| Formula | Symmetry | Theory | 300 K effective density of valence-band states NV [per cm³] | E(VB) − E(VB−1) in the spin channel of the valence-band maximum [eV] | Splitting between the highest spin-up and highest spin-down valence states [eV] |
|---|---|---|---|---|---|
| Ca3Mn2Si4O14 | C2/c | r²SCAN+U | 8.6e+20 | 0.00 | 0.67 |